Formula & Symmetry & System & Functional & Remark & Result \\
\hline
W3Pd2 & I4/mmm, #139 & - & AM05 & - & N(E) within ~0.2 eV of E_F 0.754 states/eV per atom \\
W4V3 & R-3m, #166 & - & r2SCAN & - & atomic volume 14.8 A^3/atom \\
YCoFeSiGe & P-4m2, #115 & superlattice period 1 + 1 & r2SCAN & - & N(E) within ~0.4 eV of E_F 0.530 states/eV per atom \\
ScInCr2O8 & P-3m1, #164 & - & DSH & - & computed E_gap 2.65 eV \\
olivine-type MgAl2S4 & - & Al-site Be (BeAl), growth environment most conducive to this defect, lattice site 4c (0.41, 0.25, 0.91) & r²SCAN with HSE06 band edges & - & ΔE_f(q = +1) with the Fermi energy at the VBM 0.70 eV; ΔE_f(q = 0) with the Fermi energy at the VBM 1.36 eV; ΔE_f(q = -1) with the Fermi energy at the VBM 2.27 eV \\
PrPtAl & Pnma, #62 & - & r2SCAN & 4f levels left out & bandgap calculated with spin–orbit coupling (SOC) 0.00 eV \\
NiCo2Ga3 & P4/mmm, #123 & - & PBEsol & - & lowest zone-center optical phonon frequency (negative if imaginary) 113.5 cm-1 \\
WRhNi2 & I4/mmm, #139 & (100)-plane biaxial strain: -1.5%, cell clamped out of plane & WC & - & computed E_gap 0.00 eV \\
K2Np3VO12 & C2/m, #12 & - & r²SCAN shifted to the HSE06 gap & - & computed optical absorption onset relative to E_g 0.06 eV; direct absorption edge (α = 10 μm⁻¹) 4.39 eV; α_direct at λ = 589 nm 0.00 per μm; ideal solar cell efficiency for a 0.5 μm thick absorber with direct absorption only 7.1 % \\
RbV5Te8 & C2/m, #12 & - & r²SCAN+rVV10 & - & per-atom electron population of the occupied Rb(4p) states 6.0; E_F-referenced center of mass of the occupied Rb 4p partial DOS -12.01 eV; per-atom electron population of the occupied V(3d) states 3.8; E_F-referenced center of mass of the occupied V 3d partial DOS -1.68 eV; per-atom electron population of the occupied Te(5s) states 1.8; E_F-referenced center of mass of the occupied Te 5s partial DOS -11.29 eV \\
ordered Ga0.875Al0.125Te0.125Se0.875 & P3m1, #156 & uniaxial strain ε = +1% along [1-100] & HSE06+D3 & - & computed minimum direct band gap 1.474 eV; E_strain 0.055 meV per atom; uniaxial stress (tension positive) 0.856 GPa \\
Au4InSb & Cm, #8 & - & r2SCAN & - & width of the energy range where the principal components of Re ε differ in sign 0.00 eV; ⟨ε_2^inter⟩ (800–2500 nm) 46 \\
Y2Pt2In & Cmmm, #65 & - & r2SCAN & - & ρλ along the worst axis 24.8 ×10⁻¹⁶ Ω m² \\
La2CrRh3As4 & P-4m2 & - & r2SCAN & - & per-atom electron population of the occupied La(5d) states 2.2; E_F-referenced center of mass of the occupied La 5d partial DOS -2.79 eV; per-atom electron population of the occupied La(4f) states 0.2; E_F-referenced center of mass of the occupied La 4f partial DOS -1.84 eV; per-atom electron population of the occupied Cr(3d) states 4.9; E_F-referenced center of mass of the occupied Cr 3d partial DOS -2.26 eV \\
Zn3Ti2O7 & Cmc21, #36 & (0 0 1)-oriented surface & r2SCAN & - & surface energy per unit area 1.25 J/m^2 \\
Sr5Si3 & I4/mcm, #140 & (0 0 1)-oriented surface & r2SCAN & - & surface energy per unit area 0.76 J/m^2 \\